Calculated properties

Compound; Space group; Method; Result
orthorhombic SrUO₄; -; r2SCAN meta-GGA; constant-volume specific heat capacity at 298 K 0.316 kJ/(kg K)
Mg2Tl; P-62m; r2SCAN meta-GGA; "ωp (E ∥ a) 4.1 eV; plasma frequency ωp along c 7.0 eV"